First-principles data

With r²SCAN with HSE06 band edges, we obtain for a Si vacancy in BeAl2SiN4 [I-42m, no. 121] (in the growth that favours it most) a formation energy with Fermi level at valence band top (charge -3) of 17.75 eV and a formation energy with Fermi level at valence band top (charge -4) of 22.33 eV. Calculations on Cl substituting for S in TiS2 [R-3m, no. 166] (in the growth that favours it most) with r²SCAN+rVV10 with HSE06 band edges yield a formation energy with Fermi level at valence band top (charge +1) of -0.20 eV and a formation energy with Fermi level at valence band top (charge 0) of 0.45 eV. With r²SCAN with HSE06 band edges, we obtain for Be vacancy in K2Na4Be2O5 [P42/mnm] (in the growth that favours it most) a formation energy with Fermi level at valence band top (charge +2) of 0.61 eV, a formation energy with Fermi level at valence band top (charge +1) of 1.18 eV, a formation energy with Fermi level at valence band top (charge -1) of 3.46 eV and a formation energy with Fermi level at valence band top (charge -2) of 6.47 eV. With r²SCAN+rVV10 with HSE06 band edges, we obtain for Cl on Se's site in Mg2P2Se6 [R-3] (in the growth that favours it most) a formation energy with Fermi level at valence band top (charge +1) of 0.34 eV, a formation energy with Fermi level at valence band top (charge 0) of 1.39 eV and a formation energy with Fermi level at valence band top (charge -1) of 2.75 eV. Calculations on Al substituting for Mg in wurtzite-derived Mg2SbN3 [Cmc2_1, no. 36] (in equilibrium with the phases into which the crystal would decompose) with r²SCAN with HSE06 band edges yield a formation energy with Fermi level at valence band top (charge +1) of -1.03 eV, a formation energy with Fermi level at valence band top (charge 0) of 1.64 eV and a formation energy with Fermi level at valence band top (charge -1) of 4.94 eV. Calculations on a Bi vacancy in KBi2CuS4 [Cmc2_1, no. 36] (site 4a at 0 0.35 0.21, in the growth that favours it most) with r²SCAN with HSE06 band edges (remark: further charges may be stable) yield a formation energy with Fermi level at valence band top (charge +1) of 1.97 eV, a formation energy with Fermi level at valence band top (charge -1) of 2.89 eV, a formation energy with Fermi level at valence band top (charge -2) of 3.22 eV and a formation energy with Fermi level at valence band top (charge -3) of 3.70 eV. With r²SCAN+rVV10 with HSE06 band edges, we obtain for a N vacancy in CuC2N3 [Cmcm, no. 63] (site 4c at 0 0.28 0.25, in equilibrium with the phases into which the crystal would decompose) a formation energy with Fermi level at valence band top (charge +1) of 0.52 eV, a formation energy with Fermi level at valence band top (charge 0) of 2.30 eV and a formation energy with Fermi level at valence band top (charge -1) of 4.78 eV. Calculations on La substituting for Ca in Ca4GeP4 [P4_2/nmc, no. 137] (in the growth that favours it most) with r²SCAN with HSE06 band edges (remark: further charges may be stable) yield a formation energy with Fermi level at valence band top (charge +1) of -0.23 eV and a formation energy with Fermi level at valence band top (charge 0) of 0.55 eV. Calculations on the Li interstitial in PdSe [P4_2/mbc, no. 135] (in the growth that favours it most) with r²SCAN with HSE06 band edges yield a formation energy with Fermi level at valence band top (charge +1) of -0.26 eV and a formation energy with Fermi level at valence band top (charge 0) of 0.65 eV. Calculations on Ag vacancy in Ag2MgSiTe4 [I-42m] (in the growth that favours it most) with r²SCAN+rVV10 with HSE06 band edges yield a formation energy with Fermi level at valence band top (charge 0) of 0.59 eV and a formation energy with Fermi level at valence band top (charge -1) of 0.67 eV. With r²SCAN with HSE06 band edges, we obtain for a Cu vacancy in AgCu3O2 [R-3m, no. 166] (in the growth that favours it most) a formation energy with Fermi level at valence band top (charge 0) of 1.81 eV and a formation energy with Fermi level at valence band top (charge -1) of 1.93 eV. With r²SCAN with HSE06 band edges, we obtain for interstitial Pt in Na2PtH6 [Fm-3m, no. 225] (in equilibrium with the phases into which the crystal would decompose) a formation energy with Fermi level at valence band top (charge -2) of 10.19 eV. Calculations on the H interstitial in SbSe2 [C2/m, no. 12] (in the growth that favours it most) with r²SCAN+rVV10 with HSE06 band edges yield a formation energy with Fermi level at valence band top (charge +1) of 0.64 eV and a formation energy with Fermi level at valence band top (charge -1) of 1.75 eV. With r²SCAN+rVV10 with HSE06 band edges, we obtain for C on O's site in Ba3Sb2O [Pbam] (in the growth that favours it most) (remark: further charges may be stable) a formation energy with Fermi level at valence band top (charge -1) of 4.95 eV and a formation energy with Fermi level at valence band top (charge -2) of 6.55 eV. With r²SCAN+rVV10 with HSE06 band edges, we obtain for F on Se's site in CdIn4As4Se [R3m] (in the growth that favours it most) (remark: further charges may be stable) a formation energy with Fermi level at valence band top (charge +1) of 0.65 eV and a formation energy with Fermi level at valence band top (charge -1) of 1.94 eV. With r²SCAN with HSE06 band edges, we obtain for C substituting for O in H-type La2Si2O7 (site 2i at 0.3 0.9 0.98, in the growth that favours it most) (remark: further charges may be stable) a formation energy with Fermi level at valence band top (charge -2) of 10.89 eV. Calculations on N substituting for Se in Mg2In2Se5 [P-3m1, no. 164] (site 2d at 1/3 2/3 0.82, in the growth that favours it most) with r²SCAN+rVV10 with HSE06 band edges (remark: further charges may be stable) yield a formation energy with Fermi level at valence band top (charge +1) of 2.99 eV, a formation energy with Fermi level at valence band top (charge 0) of 2.71 eV and a formation energy with Fermi level at valence band top (charge -1) of 3.03 eV. Calculations on F substituting for S in ordered W0.5Mo0.5S2 [P-3m1, no. 164] (site 2d at 1/3 2/3 0.31, in the growth that favours it most) with r²SCAN+rVV10 with HSE06 band edges yield a formation energy with Fermi level at valence band top (charge 0) of 1.41 eV and a formation energy with Fermi level at valence band top (charge -1) of 2.67 eV. With r²SCAN with HSE06 band edges, we obtain for Cl substituting for O in stetindite (CeSiO4) (in the growth that favours it most) (remark: further charges may be stable) a formation energy with Fermi level at valence band top (charge +1) of -0.45 eV and a formation energy with Fermi level at valence band top (charge 0) of 2.06 eV. Calculations on P on Al's site in InAlP2 [P-4m2] (in the growth that favours it most) with r²SCAN with HSE06 band edges yield a formation energy with Fermi level at valence band top (charge +2) of -0.20 eV, a formation energy with Fermi level at valence band top (charge +1) of 0.80 eV, a formation energy with Fermi level at valence band top (charge 0) of 2.07 eV, a formation energy with Fermi level at valence band top (charge -1) of 3.89 eV and a formation energy with Fermi level at valence band top (charge -2) of 6.21 eV. Calculations on Te on As's site in FeAs4 [C2221] (site 8c at 0.18 0.19 0.62, in the growth that favours it most) with r²SCAN with HSE06 band edges yield a formation energy with Fermi level at valence band top (charge +1) of -0.28 eV and a formation energy with Fermi level at valence band top (charge 0) of 1.21 eV. Calculations on Mg on Ga's site in Na8Ga2O7 [P21/c] (site 4e at 0.19 0.72 0.15, in the growth that favours it most) with r²SCAN with HSE06 band edges (remark: further charges may be stable) yield a formation energy with Fermi level at valence band top (charge -1) of 2.37 eV. With r²SCAN with HSE06 band edges, we obtain for Co substituting for Sn in Cu2CdSnSe2S2 [C2, no. 5] (in the growth that favours it most) a formation energy with Fermi level at valence band top (charge -1) of 1.50 eV and a formation energy with Fermi level at valence band top (charge -2) of 2.47 eV. Calculations on F substituting for Se in Cu2ZnSnSe3S [P1, no. 1] (site 1a at 0.16 0.64 0.78, in the growth that favours it most) with r²SCAN with HSE06 band edges (remark: further charges may be stable) yield a formation energy with Fermi level at valence band top (charge +1) of 0.81 eV, a formation energy with Fermi level at valence band top (charge 0) of 1.51 eV and a formation energy with Fermi level at valence band top (charge -1) of 2.03 eV. With r²SCAN with HSE06 band edges, we obtain for Mg substituting for Ga in Ga2O3 [Pbcn, no. 60] (in the growth that favours it most) (remark: further charges may be stable) a formation energy with Fermi level at valence band top (charge 0) of 2.42 eV and a formation energy with Fermi level at valence band top (charge -1) of 3.59 eV. Calculations on Sn substituting for Bi in Ba2BiTaO6 [C2/m, no. 12] (in the growth that favours it most) with r²SCAN with HSE06 band edges (remark: The perfect crystal gains by a distortion that a defect or a carrier set off in another calculation, so it is probably unstable at 0 K, and these numbers are for the undistorted form) yield a formation energy with Fermi level at valence band top (charge +1) of -1.24 eV and a formation energy with Fermi level at valence band top (charge -1) of 3.86 eV. Calculations on S vacancy in LaSbS2Br2 [P21/c] (site 4e at 0.16 0.07 0.81, in the growth that favours it most) with r²SCAN+rVV10 with HSE06 band edges (remark: further charges may be stable) yield a formation energy with Fermi level at valence band top (charge +2) of -1.10 eV, a formation energy with Fermi level at valence band top (charge +1) of 0.03 eV and a formation energy with Fermi level at valence band top (charge 0) of 1.40 eV. Calculations on antisite As on the Se sublattice in As2Se3 [P-1, no. 2] (site 2i at 0.23 0.38 0.24, in the growth that favours it most) with r²SCAN+rVV10 with HSE06 band edges yield a formation energy with Fermi level at valence band top (charge +1) of 0.56 eV, a formation energy with Fermi level at valence band top (charge 0) of 1.04 eV and a formation energy with Fermi level at valence band top (charge -1) of 1.94 eV. With r²SCAN with HSE06 band edges, we obtain for C substituting for P in ordered ZnSiAs1.5P0.5 [C2, no. 5] (in the growth that favours it most) a formation energy with Fermi level at valence band top (charge 0) of 2.30 eV and a formation energy with Fermi level at valence band top (charge -1) of 2.33 eV. With r²SCAN with HSE06 band edges, we obtain for O vacancy in Sr3MoO6 [P21/c] (site 4e at 0.18 0.05 0.28, in the growth that favours it most) (remark: further charges may be stable; From another starting structure this defect rearranged the whole cell, so a lower form exists, its energies are upper limits, and its levels may be wrong) a formation energy with Fermi level at valence band top (charge +2) of -5.06 eV and a formation energy with Fermi level at valence band top (charge +1) of -2.51 eV. Calculations on Pr on La's site in LaBi3Se6 [P21/m] (in the growth that favours it most) with r²SCAN+rVV10 with HSE06 band edges yield a formation energy with Fermi level at valence band top (charge +2) of 0.17 eV and a formation energy with Fermi level at valence band top (charge 0) of 0.03 eV. Calculations on a Se vacancy in BaCuScTe2Se [Cmcm, no. 63] (in the growth that favours it most) with r²SCAN+rVV10 with HSE06 band edges (remark: further charges may be stable) yield a formation energy with Fermi level at valence band top (charge +2) of 1.46 eV, a formation energy with Fermi level at valence band top (charge +1) of 2.39 eV and a formation energy with Fermi level at valence band top (charge 0) of 2.47 eV.